DFT results

| crystal | space group | functional | remark | result |
|---|---|---|---|---|
| CaSn$_4$ | I4/mmm | LAK | - | volume of the unit cell 325.5 Å³; number of formula units Z 2; volume per atom 32.55 Å³ |
| KTlCl$_4$ | P2$_1$/c | DFT-r2SCAN | - | volume of the unit cell (12 atoms) 368.3 Å³; volume per atom 30.69 Å³ |
| Na$_2$CaCl$_4$ | Pbam | DFT-PBEsol | - | volume of the unit cell (Z = 2) 340.9 Å³ |
| Heusler LuPd$_2$Pb | - | DFT-r2SCAN | - | volume of the unit cell 309.3 Å³; number of atoms in the cell 16 |
| ZrPdSi | F-43m | DFT-PBEsol | doubtful | volume of the unit cell 219.9 Å³; number of atoms in the cell 12; volume per atom 18.32 Å³ |
| Ti$_2$RuNiSi$_2$ | P2$_1$/m | PET-OMat-S (machine-learned potential) | - | volume of the unit cell (12 atoms) 166.7 Å³; volume per atom 13.89 Å³ |
| NaV$_2$F$_6$ | Pmn2$_1$ | r²SCAN+U | - | volume of the unit cell 229.1 Å³; number of formula units Z 2 |
| zinc-blende lithium chloride | - | DFT-r2SCAN | - | volume of the unit cell (8 atoms) 163.5 Å³ |
| LaScGe | I4/mmm | DFT-r2SCAN | - | volume of the unit cell 312.8 Å³; number of formula units Z 4 |
| Na$_3$LaMg$_6$As$_6$ | R$\bar{3}$ | DFT-r2SCAN | - | volume of the unit cell (hexagonal axes, Z = 3) 1111 Å³ |
| V$_5$S$_8$ (pentavanadium octasulfide) | C2/m | DFT-r2SCAN | - | volume of the unit cell (Z = 2) 498.2 Å³; volume per atom 19.16 Å³ |
| LiTlS$_2$ | P$\bar{3}$m1 | r²SCAN+rVV10 | - | volume of the unit cell (Z = 1) 78.96 Å³ |
| NaLa2H2S2 | R-3m | DFT-r2SCAN | - | volume of the unit cell (hexagonal axes, Z = 3) 442.5 Å³; volume per atom 21.07 Å³ |
| NaGaS2 | P-3m1 | DFT-r2SCAN | - | volume of the unit cell (4 atoms) 73.95 Å³; volume per atom 18.49 Å³ |
| Heusler TiRu2Al | Fm-3m | DFT-r2SCAN | - | volume of the unit cell (16 atoms) 221.7 Å³; volume per atom 13.86 Å³ |
| InAlO$_3$ | R3c | DFT (LDA) | - | volume of the unit cell (hexagonal axes, 30 atoms) 298.9 Å³ |
| Cd$_2$SiO$_4$ (cadmium orthosilicate) | Fddd | DFT-r2SCAN | - | volume of the unit cell (Z = 8) 700.6 Å³ |
| PdNiGe$_2$ | Pmn2$_1$ | PET-OMat-S (machine-learned potential) | - | volume of the unit cell (Z = 2) 121.8 Å³; volume per atom 15.22 Å³ |
| Ca$_3$Mg$_2$Cu$_2$As$_4$ | P$\bar{3}$m1 | DFT-r2SCAN | - | volume of the unit cell (11 atoms) 234.0 Å³ |
| C14H12O8Zn2 | I41/a | r²SCAN+rVV10 | - | volume of the unit cell (144 atoms) 1318 Å³ |
| BeOsSi | I4mm | r²SCAN0 | - | volume of the unit cell 66.73 Å³; number of formula units Z 2; volume per atom 11.12 Å³ |
| HgZnS$_2$O$_8$ | Pm | DFT-PBEsol | - | volume of the unit cell 144.1 Å³; number of formula units Z 1 |
| Ge$_2$H$_4$O$_2$SSe | Pc | HSE06+D3 | - | volume of the unit cell 299.4 Å³; number of atoms in the cell 20; volume per atom 14.97 Å³ |
| ZrSi2-type hafnium disilicide | - | DFT-PBEsol | - | volume of the unit cell (Z = 4) 190.4 Å³; volume per atom 15.87 Å³ |